TlLiHgTe2 (space group I-4m2); AM05; cell volume (Z = 2) 291.9 Å³; volume per atom 29.19 Å³
SnPbGe2Te6 (space group P312); rVV10; cell volume (Z = 1) 336.8 Å³; volume per atom 33.68 Å³
6H delafossite AgCoO2 (space group P63/mmc); r²SCAN+U; cell volume (24 atoms) 261.6 Å³
tetragonal Ca4Bi2Te (space group I-42d); r²SCAN+rVV10; cell volume (Z = 4) 870.8 Å³
FrScSe2 (space group P63/mmc); r2SCAN; cell volume (Z = 2) 240.6 Å³
tetragonal SbAs2P (space group P4mm); r2SCAN; cell volume 88.56 Å³; number of formula units Z 1
Fe9Ga7O24 (space group P1); r²SCAN+U; cell volume (40 atoms) 420.0 Å³; volume per atom 10.50 Å³
tetragonal dilead molybdate (space group I4mm); r2SCAN; cell volume (Z = 2) 298.0 Å³; volume per atom 18.63 Å³
monoclinic Lu2Zr2O7 (space group C2/m); r2SCAN; cell volume 346.7 Å³; number of atoms in the cell 22; volume per atom 15.76 Å³
orthorhombic Mn2O3F (space group Amm2); r²SCAN+U; cell volume (Z = 2) 124.8 Å³; volume per atom 10.40 Å³
orthorhombic RhPtSb (space group Pnma); r²SCAN+rVV10; cell volume (12 atoms) 203.8 Å³
LaNi2Sn (space group R-3m); r2SCAN; cell volume (hexagonal axes) 242.3 Å³; number of atoms in the cell 12